Calculations on zinc-blende ZnSe with PBEsol, with HSE06's band energies yield an acoustic phonon contribution to electron resistivity (to the nearest 5%) of 0.00 %, a momentum relaxation time τm of electrons of 60 fs, a best-axis electron mobility from a full-matrix-element calculation of 740 cm²/Vs, a thermopower magnitude at an electron density of 10¹⁸ cm⁻³ from the same model of 210 uV/K, a m*_DOS (electrons, HSE06 bands) of 0.14 m_e and a ρ_acoustic/ρ_total for holes, to the nearest 5% of 5 %.
Calculations on lithium aluminum telluride in I-42d, tetragonal with PBEsol, with HSE06's band energies yield an acoustic phonon contribution to electron resistivity (to the nearest 5%) of 5 %, a momentum relaxation time τm of electrons of 39 fs, a best-axis electron mobility from a full-matrix-element calculation of 180 cm²/Vs, a thermopower magnitude at an electron density of 10¹⁸ cm⁻³ from the same model of 360 uV/K, a m*_DOS (electrons, HSE06 bands) of 0.45 m_e and an in-plane (basal) mobility of electrons in a uniaxial crystal of 180 cm²/Vs.
With PBEsol, with HSE06's band energies, we obtain for Mg2SnSiP4 in I-4, tetragonal an acoustic phonon contribution to electron resistivity (to the nearest 5%) of 15 %, a momentum relaxation time τm of electrons of 74 fs, a best-axis electron mobility from a full-matrix-element calculation of 320 cm²/Vs, a thermopower magnitude at an electron density of 10¹⁸ cm⁻³ from the same model of 350 uV/K, a m*_DOS (electrons, HSE06 bands) of 0.51 m_e and an in-plane (basal) mobility of electrons in a uniaxial crystal of 320 cm²/Vs.